First-principles data

In the lab, Sr2GeSe4 (Ama2) shows a density of 4.66 g/cm³ (orthorhombic, calculated from lattice parameters). When γ-Sr₂GeSe₄ is calculated with r2SCAN+rVV10, the density is 4.66 g/cm3, the energy above the convex hull of competing phases is -12 meV per atom and the crystal binding energy relative to isolated atoms is 4.19 eV atom⁻¹.

When RbAuI₂Br (C2/m, monoclinic) (non-spin-polarized) is calculated with r2SCAN+rVV10, the density is 5.54 g/cm3 and the crystal binding energy relative to isolated atoms is 2.63 eV atom⁻¹.